Calculated properties

- tetragonal Ba2 Cu3 O6 Tm1 (space group P4/mmm): r2SCAN vibrational entropy S_vib at T = 50 K 31 J/(mol K), vibrational entropy S_vib at T = 100 K 101 J/(mol K), vibrational entropy S_vib at T = 200 K 227 J/(mol K), vibrational entropy S_vib at T = 298 K 322 J/(mol K), vibrational entropy S_vib at T = 600 K 512 J/(mol K), vibrational entropy S_vib at T = 1000 K 661 J/(mol K)
- Na4FePtO6 (space group C2): r2SCAN+U vibrational entropy S_vib at T = 50 K 10 J/(mol K), vibrational entropy S_vib at T = 100 K 50 J/(mol K), vibrational entropy S_vib at T = 200 K 152 J/(mol K), vibrational entropy S_vib at T = 298 K 241 J/(mol K), vibrational entropy S_vib at T = 600 K 428 J/(mol K), vibrational entropy S_vib at T = 1000 K 576 J/(mol K)
- tetragonal Al2 C1 S1 (space group P-4m2): r2SCAN vibrational entropy S_vib at T = 50 K 1.6 J/(mol K), vibrational entropy S_vib at T = 100 K 10.4 J/(mol K), vibrational entropy S_vib at T = 200 K 36.8 J/(mol K), vibrational entropy S_vib at T = 298 K 62.8 J/(mol K), vibrational entropy S_vib at T = 600 K 120.8 J/(mol K), vibrational entropy S_vib at T = 1000 K 169.2 J/(mol K)
- rhombohedral As1 Cu1 Ge1 S1 (space group R3m): r2SCAN vibrational entropy S_vib at T = 50 K 14.4 J/(mol K), vibrational entropy S_vib at T = 100 K 43.2 J/(mol K), vibrational entropy S_vib at T = 200 K 92.4 J/(mol K), vibrational entropy S_vib at T = 298 K 127.6 J/(mol K), vibrational entropy S_vib at T = 600 K 194.4 J/(mol K), vibrational entropy S_vib at T = 1000 K 244.4 J/(mol K)